Bi2Ca2O5 in P21/c, #14 by r2SCAN → K0 60 GPa
Rb3Ag2NiF9 in P-3m1 by r²SCAN+U → K0 72 GPa
CoZrTaSi2 in C2/m, #12 by r2SCAN → ρ 8.654 g/cc, mean nearest-neighbour (NN) spacing 2.414 angstrom, a 9.898 angstrom, b 3.709 angstrom, c-axis length 9.189 angstrom, lattice angle β of the conventional cell 118.2 °
Cd2Cs2F4BrCl in I4mm, #107, in the Rb2Cd2F4BrCl lattice by r2SCAN → lowest optical-branch frequency at the BZ center (negative for an imaginary mode) 43.58 cm-1, ⟨ε∞⟩ 2.631, long-wavelength index of refraction (isotropic average) 1.622, optical anisotropy Δn (ne − no) 0.028
Pd2ZrSi3 in I4/mmm, #139 by PBEsol → mean density of states in a window of roughly ±0.4 eV centred on EF 0.346 states/eV per atom
half-Heusler LuNiSb in F-43m by HSE06 → calculated min. direct gap 1.47 eV
BaSrFe4O8 in P-31m, neutral O vacancy, site 2c at 1/3 2/3 0, O-rich by r²SCAN+U → change in total magnetic moment 0.0 μ_B
Sn2PtPdS8 in P-1, #2 by HSE06+D3(BJ) → mean atomic volume 19.6 Å3/atom